1. chalcopyrite-type CuPN2, Mg substituting for Cu (Mg_Cu): HSE06 hybrid DFT transition level above valence band (+1/0) 3.23 eV, transition level below conduction band (+1/0) 0.05 eV
2. RbSbCl2F2 (space group P2/c): r2SCAN+rVV10 volume 24 Å³ per atom
3. C20H13ClN2O3S (space group P-1): r2SCAN+rVV10 nearest neighbours (C–H) 1.08 Å, nearest neighbours (C–O) 1.23 Å, nearest neighbours (O–N) 1.23 Å, nearest neighbours (C–N) 1.37 Å, nearest neighbours (C–C) 1.38 Å, nearest neighbours (C–Cl) 1.74 Å
4. rhombohedral Fe-I boracite (Fe3B7O13I): r2SCAN+U bulk modulus 150 GPa